Computed values

r²SCAN predicts that LuScNi2P2 (Pmn21) has a heat of formation of -1.24 eV/atom. r2SCAN+rVV10 gives Pt2SeS4 (No. 63) a heat of formation of -0.24 eV/atom.